{"formula": "AgErSi", "sg": "P6̄2m, hexagonal", "xc": "r2SCAN", "modulus of rigidity [GPa]": 62.7, "elastic modulus (E) [GPa]": 155, "Poisson's ratio": 0.24, "ρ_calc [g/cm³]": 8.65, "hydrostatic bulk modulus [GPa]": 99.4, "universal anisotropy index A^U": 0.12}
{"formula": "Sc₄C₂SbTe", "sg": "P6̄m2, hexagonal", "xc": "r2SCAN", "modulus of rigidity [GPa]": 62.9, "elastic modulus (E) [GPa]": 158, "Poisson's ratio": 0.25, "ρ_calc [g/cm³]": 5.19, "hydrostatic bulk modulus [GPa]": 106, "universal anisotropy index A^U": 0.01}
{"formula": "ordered MgHf₀.₅Zr₄.₅", "sg": "P4/mmm, tetragonal", "xc": "r2SCAN", "modulus of rigidity [GPa]": 41.5, "elastic modulus (E) [GPa]": 107, "Poisson's ratio": 0.29, "ρ_calc [g/cm³]": 6.37, "hydrostatic bulk modulus [GPa]": 84.7, "universal anisotropy index A^U": 0.63}
{"formula": "InIrS", "sg": "Pmn21", "xc": "r2SCAN", "modulus of rigidity [GPa]": 61.4, "elastic modulus (E) [GPa]": 157, "Poisson's ratio": 0.28, "ρ_calc [g/cm³]": 10.2, "hydrostatic bulk modulus [GPa]": 115, "universal anisotropy index A^U": 0.36}
{"formula": "Pd₂Cr", "sg": "Immm, orthorhombic", "xc": "r2SCAN", "modulus of rigidity [GPa]": 61, "elastic modulus (E) [GPa]": 163}
{"formula": "Ca₂Fe₃SbP₆O₂₄", "sg": "R3, rhombohedral", "xc": "r2SCAN+U", "modulus of rigidity [GPa]": 56.1, "elastic modulus (E) [GPa]": 143, "Poisson's ratio": 0.28, "ρ_calc [g/cm³]": 3.35, "hydrostatic bulk modulus [GPa]": 107, "universal anisotropy index A^U": 0.06}
{"formula": "Sn₅Au₃P₆", "sg": "I4̄3m, cubic", "xc": "r2SCAN+rVV10", "modulus of rigidity [GPa]": 31, "elastic modulus (E) [GPa]": 82}
{"formula": "PtRh₃Ge₂", "sg": "Pmc2₁, orthorhombic", "xc": "r2SCAN", "modulus of rigidity [GPa]": 63.8, "elastic modulus (E) [GPa]": 174, "Poisson's ratio": 0.37, "ρ_calc [g/cm³]": 12.6, "hydrostatic bulk modulus [GPa]": 213, "universal anisotropy index A^U": 0.45}
{"formula": "Nd₅AsSe₅", "sg": "C2/m, monoclinic", "xc": "r2SCAN", "modulus of rigidity [GPa]": 37, "elastic modulus (E) [GPa]": 92}
{"formula": "AuPd₅Ba₈", "sg": "I4̄, tetragonal", "xc": "r2SCAN", "modulus of rigidity [GPa]": 10.7, "elastic modulus (E) [GPa]": 28.2, "Poisson's ratio": 0.32, "ρ_calc [g/cm³]": 6.33, "hydrostatic bulk modulus [GPa]": 26.3, "universal anisotropy index A^U": 0.74}
{"formula": "Er₂SiO₄Se", "sg": "Pbcm, orthorhombic", "xc": "r2SCAN", "modulus of rigidity [GPa]": 71.3, "elastic modulus (E) [GPa]": 180, "Poisson's ratio": 0.26, "ρ_calc [g/cm³]": 7.70, "hydrostatic bulk modulus [GPa]": 124, "universal anisotropy index A^U": 0.12, "experiment": "density = 7.562 g/cm³ (X-ray density)"}
{"formula": "NbMg₂N₃", "sg": "Cmme, orthorhombic", "xc": "r2SCAN", "modulus of rigidity [GPa]": 78, "elastic modulus (E) [GPa]": 201}
{"formula": "ScSbO4", "sg": "P21/c", "xc": "r2SCAN", "modulus of rigidity [GPa]": 103, "elastic modulus (E) [GPa]": 263}
{"formula": "elpasolite FeNaRb₂F₆", "xc": "r2SCAN+U", "modulus of rigidity [GPa]": 28.4, "elastic modulus (E) [GPa]": 71.1, "Poisson's ratio": 0.25, "ρ_calc [g/cm³]": 4.01, "hydrostatic bulk modulus [GPa]": 47.8, "universal anisotropy index A^U": 0.02}
{"formula": "K₂Fe₂O₇B₂", "sg": "P321, trigonal", "xc": "r2SCAN+U", "modulus of rigidity [GPa]": 18, "elastic modulus (E) [GPa]": 49}
{"formula": "Ru₂HoBa₃O₉", "sg": "P6₃/mmc, hexagonal", "xc": "r2SCAN", "modulus of rigidity [GPa]": 58.4, "elastic modulus (E) [GPa]": 153, "Poisson's ratio": 0.31, "ρ_calc [g/cm³]": 7.04, "hydrostatic bulk modulus [GPa]": 133, "universal anisotropy index A^U": 0.20}
{"formula": "CrHf₂Ge₂TaN₈", "sg": "P222₁, orthorhombic", "xc": "PBEsol", "modulus of rigidity [GPa]": 127, "elastic modulus (E) [GPa]": 322}
{"formula": "Zn₈Pd", "sg": "I4/mmm, tetragonal", "xc": "r2SCAN", "modulus of rigidity [GPa]": 37.6, "elastic modulus (E) [GPa]": 101, "Poisson's ratio": 0.35, "ρ_calc [g/cm³]": 8.36, "hydrostatic bulk modulus [GPa]": 112, "universal anisotropy index A^U": 0.52}
{"formula": "ScSeS", "sg": "P1̄, triclinic", "xc": "r2SCAN", "modulus of rigidity [GPa]": 33, "elastic modulus (E) [GPa]": 82}
{"formula": "Sr2NiTaO6", "sg": "Fm-3m", "xc": "r2SCAN+U", "modulus of rigidity [GPa]": 68.5, "elastic modulus (E) [GPa]": 180, "Poisson's ratio": 0.31, "ρ_calc [g/cm³]": 7.00, "hydrostatic bulk modulus [GPa]": 160, "universal anisotropy index A^U": 0.97}
{"formula": "Ga₂Zr₂Hf", "sg": "P4/mbm, tetragonal", "xc": "r2SCAN", "modulus of rigidity [GPa]": 74.1, "elastic modulus (E) [GPa]": 185, "Poisson's ratio": 0.25, "ρ_calc [g/cm³]": 8.44, "hydrostatic bulk modulus [GPa]": 121, "universal anisotropy index A^U": 0.81}
{"formula": "Rb₃SiF₇", "sg": "P4/mbm, tetragonal", "xc": "r2SCAN", "modulus of rigidity [GPa]": 15.1, "elastic modulus (E) [GPa]": 39.2, "Poisson's ratio": 0.30, "ρ_calc [g/cm³]": 3.84, "hydrostatic bulk modulus [GPa]": 31.5, "universal anisotropy index A^U": 1.6}
{"formula": "AlY₄Si₄", "sg": "C2/m, monoclinic", "xc": "r2SCAN", "modulus of rigidity [GPa]": 64.9, "elastic modulus (E) [GPa]": 158, "Poisson's ratio": 0.21, "ρ_calc [g/cm³]": 4.35, "hydrostatic bulk modulus [GPa]": 91.9, "universal anisotropy index A^U": 0.24}
{"formula": "TiWO4", "sg": "P2/m", "xc": "r2SCAN+U", "modulus of rigidity [GPa]": 100, "elastic modulus (E) [GPa]": 264, "Poisson's ratio": 0.32, "ρ_calc [g/cm³]": 7.41, "hydrostatic bulk modulus [GPa]": 242, "universal anisotropy index A^U": 1.7}